DFT results

Within HSE06, interstitial Te in Mg3TeO6 [R3] is found to have a trap level Et − Ev (4+/3+) of 2.37 eV, a trap depth Ec − Et (4+/3+) of 2.67 eV, a trap level Et − Ev (3+/2+) of 3.33 eV and a trap depth Ec − Et (3+/2+) of 1.71 eV. Within r2SCAN, YSiSe3 [P21/c] is found to have a frequency of the strongest IR mode of 424 cm⁻¹, an intensity of the strongest infrared line of 211 km/mol, a sum of IR intensities of 1463 km/mol and a highest polar longitudinal optical phonon frequency of 462 cm⁻¹. V5Mn6Al [Immm] was studied in r2SCAN, where its average Bader charge of V equals 0.59 e, its average Bader charge of Mn equals -0.59 e and its average Bader charge of Al equals 0.61 e. TaNbN (tantalum niobium nitride) [Cm] was studied in PET-OMAD-S (machine-learned potential), where its B0 equals 248 GPa. Ga at the Co position (site 5 of 5) in IrCo14Ni intermetallic [P4/mmm] (1 in 28) was studied in r2SCAN+rVV10 (remark: doubtful: it includes the strain energy of another functional's geometry), where its energy of substitution equals -0.29 eV. A N self-interstitial in YWN3 (yttrium tungsten nitride) [C2/c] was studied in DD-RSH-CAM (remark: further charges may be stable), where its trap level Et − Ev (1-/3-) equals 3.27 eV and its trap depth Ec − Et (1-/3-) equals 0.47 eV. Within r2SCAN, RhNbO4 (rhodium niobium oxide) [I41md] (at 600 K) is found to have an a-axis lattice thermal conductivity of a single 100 nm grain of 4.4 W/m·K, a b-axis κph within one 100 nm crystallite of 4.4 W/m·K and a lattice thermal conductivity along the c axis within a single 100 nm grain of 3.9 W/m·K. F-43m SiGe(110) on Cmcm Gd3NbO7(100) was studied in r2SCAN+rVV10, where its work of interfacial separation equals 1.52 J/m², its smallest cross-interface atomic separation equals 1.64 Å and its dipole potential step across the interface equals 3.32 eV.